First-principles data

Q: What does DFT (PBEsol) give for Ag2 As2 Ca1 La1 (P-3m1)?
A: The unit-cell volume (Z = 1) is 133.8 Å³ and the volume per atom is 22.30 Å³.

Q: What does GFN1-xTB (tight binding) give for Ga5 In3 P8 (R3m)?
A: The unit-cell volume (hexagonal axes, 48 atoms) is 1133 Å³.